Simulation summary

According to r2SCAN+rVV10 with HSE06 band edges, B1 KF(100) deposited on tetragonal SnO(001) has a VBO (KF − SnO) of -3.64 eV and a CBO (KF − SnO) of 4.52 eV.
At the r2SCAN+rVV10 with HSE06 band edges level, cubic CdF₂(111) deposited on trigonal AlPO₄(0001) shows a VBO (CdF₂ − AlPO₄) of -2.13 eV and a CBO (CdF₂ − AlPO₄) of -4.75 eV.
According to r2SCAN+rVV10 with HSE06 band edges, rhombohedral NaInSe₂(101̄1) deposited on rhombohedral TlErS₂(0001) (remark: 4f levels left out) has a VBO (NaInSe₂ − TlErS₂) of -0.829 eV and a CBO (NaInSe₂ − TlErS₂) of -0.860 eV.
According to r2SCAN+rVV10 with HSE06 band edges, orthorhombic perovskite NaMgF₃(010) deposited on HfO₂(011) (Pbca), fit 2 has a VBO (NaMgF₃ − HfO₂) of -2.90 eV and a CBO (NaMgF₃ − HfO₂) of 0.698 eV.
At the r2SCAN+rVV10 with HSE06 band edges level, orthorhombic ZnSiN₂(010) deposited on cubic Si(110) shows a VBO (ZnSiN₂ − Si) of -2.33 eV and a CBO (ZnSiN₂ − Si) of 1.43 eV.
At the r2SCAN+rVV10 with HSE06 band edges level, Pnma LaCrO3(100) on Pnma LaGaO3(100) shows a VBO (LaCrO₃ − LaGaO₃) of 0.946 eV and a CBO (LaCrO₃ − LaGaO₃) of -0.152 eV.
At the r2SCAN+rVV10 with HSE06 band edges level, orthorhombic GaO₂H(100) deposited on monoclinic Ga₂O₃(100), fit 2 shows a VBO (GaO₂H − Ga₂O₃) of -0.687 eV and a CBO (GaO₂H − Ga₂O₃) of 0.670 eV.
At the r2SCAN+rVV10 with HSE06 band edges level, orthorhombic LaGaO₃(100) deposited on cubic CdTe(110) shows a VBO (LaGaO₃ − CdTe) of -2.42 eV and a CBO (LaGaO₃ − CdTe) of 1.79 eV.
At the r2SCAN+rVV10 level, I-42d ZnSnP2(101) on I-42d CuGaSe2(101), fit 2 (remark: this method missed its lab check) shows a VBO (ZnSnP₂ − CuGaSe₂) of -0.04 eV and a CBO (ZnSnP₂ − CuGaSe₂) of 0.68 eV.
According to r2SCAN+rVV10 with HSE06 band edges, orthorhombic Ca₃VN₃(001) deposited on chalcopyrite MgGeP₂(110) has a VBO (Ca₃VN₃ − MgGeP₂) of -0.0808 eV and a CBO (Ca₃VN₃ − MgGeP₂) of -0.259 eV.
According to r2SCAN+rVV10 with HSE06 band edges, tetragonal CuAlSe₂(101) deposited on cubic InP(110) has a VBO (CuAlSe₂ − InP) of -0.0615 eV and a CBO (CuAlSe₂ − InP) of 0.866 eV.
At the r2SCAN+rVV10 with HSE06 band edges level, Fm-3m CeO2(110) on Pnma Sb2S3(100) shows a VBO (CeO₂ − Sb₂S₃) of -1.84 eV and a CBO (CeO₂ − Sb₂S₃) of -0.146 eV.
At the r2SCAN+rVV10 level, cubic InP(100) deposited on cubic CuBr(100), fit 2 (remark: not checked against measurements) shows a VBO (InP − CuBr) of -0.97 eV and a CBO (InP − CuBr) of -0.78 eV.
At the r2SCAN+rVV10 with HSE06 band edges level, tetragonal AlInAs₂(100) [zincblende (110)] deposited on hexagonal InGaO₃(112̄0) shows a VBO (AlInAs₂ − InGaO₃) of 2.92 eV and a CBO (AlInAs₂ − InGaO₃) of 1.02 eV.
According to r2SCAN+rVV10 with HSE06 band edges, orthorhombic ZnGeN₂(010) deposited on hexagonal GaN(112̄0), fit 2 has a VBO (ZnGeN₂ − GaN) of -0.151 eV and a CBO (ZnGeN₂ − GaN) of -0.0859 eV. In experiments on the interface of GaN with ZnGeN2, the valence band offset is 1.55 eV (ZnGeN2's edge is the higher, film, average of Zn 3d and Ge 3d results, XPS).
According to r2SCAN+rVV10 with HSE06 band edges, trigonal BaMg₂Sb₂(0001) deposited on tetragonal TlInSe₂(100) has a VBO (BaMg₂Sb₂ − TlInSe₂) of 1.20 eV and a CBO (BaMg₂Sb₂ − TlInSe₂) of 1.42 eV.